Calculations on PbAg2SnS4 [I222, orthorhombic] with PET-OMAD-S (machine-learned potential) (remark: doubtful: it relaxed to a cell whose proportions differ from the given one's by over 8%) yield a unit-cell volume of 364.0 Å³ and a number of formula units Z of 2.
With PBEsol, we obtain for Mg2CdHgSe4 [Cm, monoclinic] a unit cell volume of 436.7 Å³, a number of atoms in the cell of 16 and a volume per atom of 27.29 Å³.
Calculations on In4Nb7Mo5O24 [Pm, monoclinic] with r2SCAN yield a volume of the conventional unit cell (Z = 1) of 602.0 Å³ and a volume per atom of 15.05 Å³.
With r2SCAN, we obtain for HfGe [Fm-3m, cubic] a conventional cell volume of 159.0 Å³ and a number of atoms in the cell of 8.